Calculated properties

Crystal, Space group, System, Functional, Remark, Result
PtAcGeO6, "P312, trigonal", -, hybrid DFT (HSE06), -, calculated minimum direct energy gap 0.91 eV
zinc blende ZnS, "F-43m, cubic", zinc-site aluminum paired with the zinc vacancy, DFT (r2SCAN), the host may rearrange around Al_Zn–v_Zn(+1), association energy for (Al_{Zn}-V_{Zn})⁺¹ from Al_{Zn}⁺¹ + V_{Zn}⁰ (energy cost of separating the pair) 0.37 eV
CoCu2YBa2O7, "Pmmm, orthorhombic", -, r2SCAN+U, -, closest Co–O contact distance 1.80 angstrom; closest Cu–O contact distance 1.93 angstrom; closest Y–O contact distance 2.39 angstrom; closest Ba–O contact distance 2.75 angstrom
Cu2CaO3, "Cmmm, orthorhombic", -, BLYP, -, calculated band gap 0.00 eV
CePbLi2Se4, "P2/m, monoclinic", -, hybrid DFT (HSE06), -, calculated band gap 0.88 eV
Al6Ga2N7P, "P3m1, trigonal", "neutral nitrogen vacancy (site 6 of 7), vs. pure elements, 48 atoms/cell", hybrid DFT (HSE06), doubtful: it includes the strain energy of another functional's geometry, defect formation energy 5.57 eV
Al5PdY3, "P-62m, hexagonal", -, DFT (r2SCAN), -, volume-specific absorption cross-section σ_abs/V of a small sphere in H₂O (400–700 nm) 14 μm²/μm³; volume-specific absorption cross-section σ_abs/V of a small sphere in H₂O (700–1350 nm) 4.9 μm²/μm³
MgTl3K3Br8, "R-3m, rhombohedral", -, r2SCAN+rVV10, -, electron effective mass for density of states calculations 2.7 m0; electron effective density of states (Nc) at 300 K 1.1e+20 per cm³; energy offset of the second conduction band from the first 0.00 eV; effective hole mass 1.1 m0; density of states effective mass of holes 1.2 m0; effective density of states in the valence band at 300 K 3.2e+19 per cm³
Pu3TlK2O12, "R-3m, rhombohedral", -, DFT (r2SCAN), -, closest Pu–O contact distance 1.79 angstrom; closest K–O contact distance 2.79 angstrom; closest Tl–O contact distance 3.00 angstrom
In4NPAs2, "R3m, rhombohedral", -, SevenNet-0 (machine-learned potential), -, G_VRH 16.49 GPa; E_Hill 44.99 GPa; second-order elastic constant C11 85.87 GPa; second-order elastic constant C12 49.07 GPa; second-order elastic constant C13 33.82 GPa; second-order elastic constant C33 90.54 GPa
Y2Ir2Ga, C2/c, -, DFT (r2SCAN), -, density of states at the Fermi level 0.64 per eV per atom
HfSc5Sb6, "C2/m, monoclinic", -, r2SCAN+rVV10, -, E_f -1.04 eV per atom
AlZn2O2N, "Cmc21, orthorhombic", -, DFT (r2SCAN), -, shear modulus μ 66.1 GPa; Young's modulus E 175 GPa; lateral contraction ratio ν 0.32; D_calc 5.00 g/cm³; incompressibility K 164 GPa; elastic anisotropy index Aᵁ 0.20
Al3Ga4SbAs6, "R3m, rhombohedral", -, GFN1-xTB (tight binding), -, volume 23.6 Å³/atom
NiGeS3, C2/m, -, r2SCAN+rVV10, -, Pugh's ductility index (B/G) 1.80; longitudinal wave velocity 3.71 km s⁻¹; v_t 2.10 km s⁻¹; average elastic wave velocity v_m 2.33 km s⁻¹; Debye temp. 255 K; minimum phonon thermal conductivity 0.59 W/m-K
BaCu2V2O8, I-42d, -, r2SCAN+U, -, D_calc 4.92 g/cm³; energy relative to competing phases -4 meV atom⁻¹
Sr2AlGeP, P21/m, "(001) surface, ending in Sr over Ge, from the bulk band edges", hybrid DFT (HSE06), -, surface ionisation energy 2.17 eV
α-BaZn2As2, Pnma, "Fe on Zn's site, site 4c at 0.1 0.25 0.05", r2SCAN with HSE06 band edges, further charges may be stable, (+1/0) CTL above the VBM 0.14 eV; (+1/0) CTL below the CBM 0.65 eV; (0/-1) CTL above the VBM 0.58 eV; (0/-1) CTL below the CBM 0.20 eV
C5H3ClCuNS, "P21/c, monoclinic", -, r2SCAN+rVV10, -, EFG tensor eigenvalue V_zz for Cu 8.50 ×10²¹ V/m²; copper electric field gradient (EFG) asymmetry parameter 0.61; absolute value of the nuclear quadrupole coupling constant of copper 45.2 MHz; highest nuclear quadrupole resonance frequency of copper 24.0 MHz; EFG tensor eigenvalue V_zz for N -6.04 ×10²¹ V/m²; nitrogen electric field gradient (EFG) asymmetry parameter 0.15
AlAu6MgBa2, "R-3m, rhombohedral", -, DFT (r2SCAN), -, calculated band gap 0.00 eV
FeLuBa2O6, "Fm-3m, cubic", -, r2SCAN+U, -, conduction-band effective mass 1.70 m0
Ti4InSe8, "F-43m, cubic", -, r2SCAN with spin–orbit coupling, -, orbital moment of Ti for c-axis magnetisation -0.009 Bohr magnetons; m_orb(Ti) for M ∥ a -0.010 Bohr magnetons
Sn2Zr3HfC2, "P3m1, trigonal", -, DFT (r2SCAN), -, bare intraband plasma frequency ħω_p 4.82 eV; minimum unscreened ħω_p over polarizations 3.22 eV; lowest plasmon frequency 16.95 eV; percentage of solar radiation absorbed by an opaque slab 46 %; daylight transmission at 10 nm thickness 27 %; spectral width of the hyperbolic regime 0.00 eV
P42/mnm MgF2(100) on Fd-3m La2Zr2O7(110), -, -, r2SCAN+rVV10 with HSE06 band edges, -, VBO (MgF2 − La2Zr2O7) -3.78 eV; CBO (MgF2 − La2Zr2O7) 0.303 eV